At the an independent-particle absorption spectrum with spin-orbit coupling (PBE, with HSE06's shift) level, tetragonal NaLuO<sub>2</sub> (space group No. 141) (gap: HSE06, wavelength: 589, thickness: 500) shows a Abbe number with spin-orbit coupling of 44.9.